Simulation summary

Task: estimate the r2SCAN result for Pt2AgGa2 in P-3m1 (on the lattice of Pt2ZnGa2).
Answer: density of states within about 0.2 eV of the Fermi level 0.303 states/eV per atom

Task: estimate the HISS result for Pt8Li intermetallic in I4/mmm (with the lattice vectors of Pt8Cu).
Answer: density of states within about 0.2 eV of the Fermi level 0.552 states/eV per atom

Q: What does vdW-DF-cx give for HfAu4Ag intermetallic in C2/m?
A: The density of states within about 0.2 eV of the Fermi level is 0.427 states/eV per atom.

Task: estimate the LDA result for SnHf4BN4 in I4/m.
Answer: density of states within about 0.2 eV of the Fermi level 0.266 states/eV per atom

Task: estimate the r2SCAN+rVV10 result for Ta6FeBi2 in P-62m (on the lattice of Zr6FeBi2).
Answer: density of states within about 0.2 eV of the Fermi level 1.132 states/eV per atom

Q: What does TPSS give for TiPdHg2 intermetallic in P4/mmm (remark: not the ground state)?
A: The density of states within about 0.2 eV of the Fermi level is 0.961 states/eV per atom, the spin polarisation near the Fermi level is 31.09 % and the largest spin moment on one atom is 1.142 μB.

Q: What does r2SCAN give for the magnesium rhodium silicide MgRh2Si in Fm-3m?
A: The density of states within about 0.2 eV of the Fermi level is 0.303 states/eV per atom, the mean Fermi velocity is 4.850 10⁵ m/s, the Drude plasma energy (mean over directions) is 4.662 eV and the resistivity times mean free path, ρλ (mean over directions) is 17.78 10⁻¹⁶ Ω m².

Task: estimate the LDA+SOC result for MoRhNi in P63/mmc.
Answer: density of states within about 0.2 eV of the Fermi level 1.766 states/eV per atom and largest spin moment on one atom 0.001 μB

Q: What does HSE06 give for MoPAs in Cmc21?
A: The density of states within about 0.2 eV of the Fermi level is 0.109 states/eV per atom, the shear modulus (Hill average) is 133.6 GPa, the Young's modulus (Hill average) is 321.6 GPa, the Poisson's ratio (Hill average) is 0.203, the longitudinal speed of sound in a polycrystal is 7.047 km/s and the transverse speed of sound in a polycrystal is 4.300 km/s.

Task: estimate the PBEsol result for the titanium selenide Ti4Se5 in I4/m.
Answer: density of states within about 0.2 eV of the Fermi level 0.824 states/eV per atom

Q: What does r2SCAN give for the scandium zirconium titanium silicide ScZr4TiSi4 in P4/m?
A: The density of states within about 0.2 eV of the Fermi level is 0.900 states/eV per atom, the shear modulus (Hill average) is 90.80 GPa, the Young's modulus (Hill average) is 221.9 GPa, the elastic constant C11 is 247.9 GPa, the elastic constant C12 is 76.02 GPa and the elastic constant C13 is 85.30 GPa.

Task: estimate the LDA result for the yttrium aluminum nitride Y3AlN in Pm-3m.
Answer: density of states within about 0.2 eV of the Fermi level 0.377 states/eV per atom

Q: What does HSE06 give for the titanium iridium germanide TiIrGe in P-6m2 (-0.75% [0001] uniaxial strain)?
A: The density of states within about 0.2 eV of the Fermi level is 0.470 states/eV per atom, the mean Fermi velocity is 5.955 10⁵ m/s, the energy relative to the unstrained cell is 0.637 meV/atom and the uniaxial stress, positive in tension is -2.477 GPa.

Task: estimate the LDA result for CoPtNi2Si5 in Imm2.
Answer: density of states within about 0.2 eV of the Fermi level 0.392 states/eV per atom

Q: What does PBEsol give for Zr2PdSi2 in Immm?
A: The density of states within about 0.2 eV of the Fermi level is 0.626 states/eV per atom, the shear modulus (Hill average) is 98.75 GPa, the Young's modulus (Hill average) is 246.9 GPa, the Drude plasma energy (mean over directions) is 4.065 eV, the resistivity times mean free path, ρλ (mean over directions) is 13.34 10⁻¹⁶ Ω m² and the Poisson's ratio (Hill average) is 0.250.

Task: estimate the PBEsol result for Cd3SbI3 in Pm-3m.
Answer: density of states within about 0.2 eV of the Fermi level 0.315 states/eV per atom, shear modulus (Hill average) 16.46 GPa, Young's modulus (Hill average) 43.54 GPa, elastic constant C11 79.00 GPa, elastic constant C12 22.03 GPa and elastic constant C44 11.21 GPa

Q: What does PBEsol give for Ta2V2WMo intermetallic in P4mm?
A: The density of states within about 0.2 eV of the Fermi level is 1.049 states/eV per atom, the shear modulus (Hill average) is 42.60 GPa, the Young's modulus (Hill average) is 120.3 GPa, the elastic constant C11 is 342.7 GPa, the elastic constant C12 is 168.0 GPa and the elastic constant C13 is 173.1 GPa.

Task: estimate the r2SCAN-L result for the barium lanthanum oxide BaLa2O2 in I4/mmm (remark: doubtful: the cell isn't fully relaxed).
Answer: density of states within about 0.2 eV of the Fermi level 0.969 states/eV per atom

Q: What does LDA (VWN) give for GaInAsSb in Pmmm?
A: The density of states within about 0.2 eV of the Fermi level is 0.495 states/eV per atom and the mean Fermi velocity is 7.349 10⁵ m/s.

Q: What does optB88-vdW give for a (10-10) slab of Cu4Ca2SiGe in P-3m1 (thickness t = 3.5 Å)?
A: The density of states within about 0.2 eV of the Fermi level is 0.413 states/eV per atom.

Task: estimate the LDA result for Hf4Ru5Li intermetallic in P4/mmm (with the lattice vectors of Hf4Ru5Zn) (remark: doubtful: the average over energy may be far from the value at the Fermi level itself, and can even change the other way).
Answer: density of states within about 0.2 eV of the Fermi level 0.693 states/eV per atom

Q: What does PBEsol give for CuNiO2 in R-3m (on the lattice of CuFeO2)?
A: The density of states within about 0.2 eV of the Fermi level is 0.602 states/eV per atom, the mean Fermi velocity is 2.236 10⁵ m/s, the spin polarisation near the Fermi level is 73.76 % and the largest spin moment on one atom is 0.687 μB.

Q: What does AM05 give for NbMo4 intermetallic in C2/m?
A: The density of states within about 0.2 eV of the Fermi level is 0.530 states/eV per atom.

Q: What does PBEsol give for Nb5Mo3 in P4/mmm (at 5 GPa) (remark: doubtful: the k-mesh, or the interpolation on it, may be too coarse)?
A: The density of states within about 0.2 eV of the Fermi level is 0.743 states/eV per atom.